Simulation summary

crystal  symmetry  method  density of electronic states at εF [per eV per atom]
Ga2FeZr6  #189  DFT (r2SCAN)  0.96
Ca2PdGa7  P-4m2  DFT (r2SCAN)  0.29